With r2SCAN + SOC, we obtain for electrons as charge carriers in ordered CaSe0.5S0.5 [No. 129] a Seebeck coefficient at 600 K (doping 1e+18 per cm³) of -589 μV/K, a Seebeck coefficient at 600 K (doping 1e+19 per cm³) of -392 μV/K, a Seebeck coefficient at 600 K (doping 1e+20 per cm³) of -202 μV/K and a Seebeck coefficient at 600 K (doping 1e+21 per cm³) of -65 μV/K.

With HSE06 + SOC, we obtain for electrons as charge carriers in PdSe2O5 [No. 15] a Seebeck coefficient at 600 K (doping 1e+18 per cm³) of -711 μV/K, a Seebeck coefficient at 600 K (doping 1e+19 per cm³) of -513 μV/K, a Seebeck coefficient at 600 K (doping 1e+20 per cm³) of -314 μV/K and a Seebeck coefficient at 600 K (doping 1e+21 per cm³) of -119 μV/K.

Calculations on hole-type charge carriers in In2ZnSe2S2 [No. 1] with r2SCAN + SOC yield a Seebeck coefficient at 600 K (doping 1e+18 per cm³) of 618 μV/K, a Seebeck coefficient at 600 K (doping 1e+19 per cm³) of 422 μV/K, a Seebeck coefficient at 600 K (doping 1e+20 per cm³) of 241 μV/K and a Seebeck coefficient at 600 K (doping 1e+21 per cm³) of 112 μV/K.

Calculations on hole-type charge carriers in ordered Ge0.4375Si0.5625 [No. 1] with r2SCAN + SOC (remark: The undoped crystal's own electrons and holes change the coefficient by 10 μV/K or more up to 10¹⁹ per cm³ at 900 K, and the second set's often at heavier doping and lower temperature too. Those values hang on the gap, and on giving electrons and holes the same relaxation time. r2SCAN usually makes a gap too narrow. HSE06 gives these bands a gap of 1.00 eV) yield a Seebeck coefficient at 600 K (doping 1e+18 per cm³) of 554 μV/K, a Seebeck coefficient at 600 K (doping 1e+19 per cm³) of 368 μV/K, a Seebeck coefficient at 600 K (doping 1e+20 per cm³) of 190 μV/K and a Seebeck coefficient at 600 K (doping 1e+21 per cm³) of 57 μV/K.

With HSE06 + SOC, we obtain for electrons in NaAlGe [P4/nmm] a Seebeck coefficient at 600 K (doping 1e+18 per cm³) of 49 μV/K, a Seebeck coefficient at 600 K (doping 1e+19 per cm³) of 48 μV/K, a Seebeck coefficient at 600 K (doping 1e+20 per cm³) of 35 μV/K and a Seebeck coefficient at 600 K (doping 1e+21 per cm³) of -51 μV/K.

Calculations on electrons as charge carriers in Mo2ScO7F [No. 13] with r2SCAN + SOC yield a Seebeck coefficient at 600 K (doping 1e+18 per cm³) of -673 μV/K, a Seebeck coefficient at 600 K (doping 1e+19 per cm³) of -475 μV/K, a Seebeck coefficient at 600 K (doping 1e+20 per cm³) of -277 μV/K and a Seebeck coefficient at 600 K (doping 1e+21 per cm³) of -96 μV/K.

Calculations on electrons as charge carriers in sodium monouranate [No. 55] with r2SCAN + SOC (remark: The electrons are so heavy that they may hop rather than move in bands, which the calculation assumes) yield a Seebeck coefficient at 600 K (doping 1e+18 per cm³) of -826 μV/K, a Seebeck coefficient at 600 K (doping 1e+19 per cm³) of -627 μV/K, a Seebeck coefficient at 600 K (doping 1e+20 per cm³) of -428 μV/K and a Seebeck coefficient at 600 K (doping 1e+21 per cm³) of -226 μV/K.

Calculations on electrons in TeSe [P1] with r2SCAN + SOC (remark: The undoped crystal's own electrons and holes change the coefficient by 10 μV/K or more up to 10¹⁸ per cm³ at 600 K and up to 10¹⁹ at 900 K, and the second set's often at heavier doping and lower temperature too. Those values hang on the gap, and on giving electrons and holes the same relaxation time. r2SCAN usually makes a gap too narrow. HSE06 gives these bands a gap of 0.86 eV) yield a Seebeck coefficient at 600 K (doping 1e+18 per cm³) of -439 μV/K, a Seebeck coefficient at 600 K (doping 1e+19 per cm³) of -279 μV/K, a Seebeck coefficient at 600 K (doping 1e+20 per cm³) of -151 μV/K and a Seebeck coefficient at 600 K (doping 1e+21 per cm³) of -95 μV/K.

With r2SCAN + SOC, we obtain for electrons as charge carriers in In5As3S3 [No. 25] (remark: The undoped crystal's own electrons and holes change the coefficient by 10 μV/K or more up to 10¹⁸ per cm³ at 900 K, and the second set's often at heavier doping and lower temperature too. Those values hang on the gap, and on giving electrons and holes the same relaxation time. r2SCAN usually makes a gap too narrow. HSE06 gives these bands a gap of 0.98 eV) a Seebeck coefficient at 600 K (doping 1e+18 per cm³) of -310 μV/K, a Seebeck coefficient at 600 K (doping 1e+19 per cm³) of -138 μV/K and a Seebeck coefficient at 600 K (doping 1e+20 per cm³) of -47 μV/K.

Calculations on hole-type charge carriers in zinc dicyanamide [No. 62] with HSE06 + SOC (remark: The holes are so heavy that they may hop rather than move in bands, which the calculation assumes) yield a Seebeck coefficient at 600 K (doping 1e+18 per cm³) of 835 μV/K, a Seebeck coefficient at 600 K (doping 1e+19 per cm³) of 636 μV/K, a Seebeck coefficient at 600 K (doping 1e+20 per cm³) of 438 μV/K and a Seebeck coefficient at 600 K (doping 1e+21 per cm³) of 236 μV/K.

With r2SCAN + SOC, we obtain for hole-type charge carriers in AlGaMgSe4 [No. 82] a Seebeck coefficient at 600 K (doping 1e+18 per cm³) of 697 μV/K, a Seebeck coefficient at 600 K (doping 1e+19 per cm³) of 500 μV/K, a Seebeck coefficient at 600 K (doping 1e+20 per cm³) of 307 μV/K and a Seebeck coefficient at 600 K (doping 1e+21 per cm³) of 139 μV/K.

With HSE06 + SOC, we obtain for electrons as charge carriers in Sn2Ca3O7 [No. 63] a Seebeck coefficient at 600 K (doping 1e+18 per cm³) of -473 μV/K, a Seebeck coefficient at 600 K (doping 1e+19 per cm³) of -278 μV/K and a Seebeck coefficient at 600 K (doping 1e+20 per cm³) of -110 μV/K.